compound & space group & theory & bulk elastic modulus [GPa] \\
\hline
Mg6Rh5Cu & Immm & DFT-r2SCAN & 119 \\